DFT results

According to DFT (r2SCAN), Mo2Zn2Al7 [C2/m] has a unit cell volume of 344.3 Å³ and a number of formula units Z of 2.
At the MACE-MPA-0 (machine-learned potential) level, tetragonal SiZrO4 [P-4m2] shows a unit cell volume (Z = 1) of 63.75 Å³.
At the OFR2 level, cubic V3Fe [Pm-3n] shows a unit cell volume of 97.31 Å³, a number of formula units Z of 2 and a volume per atom of 12.16 Å³.
According to hybrid DFT (HSE06), K4ZnW3O12 [P-1] has a unit cell volume of 735.6 Å³ and a number of atoms in the cell of 40.
According to DFT (r2SCAN), orthorhombic HoNiSn [Pnma] has a unit cell volume (Z = 4) of 238.2 Å³ and a volume per atom of 19.85 Å³.
At the DFT (r2SCAN) level, K3InCl6 [R-3] shows a unit cell volume (hexagonal axes) of 926.6 Å³ and a number of formula units Z of 3.
According to DFT (LDA), tetragonal NaSr2AsO [P4/mmm] has a unit cell volume of 107.5 Å³, a number of formula units Z of 1 and a volume per atom of 21.49 Å³.
At the DFT (r2SCAN) level, hexagonal Sc3Ga4Ge2 [P-62m] shows a unit cell volume of 160.6 Å³ and a number of formula units Z of 1.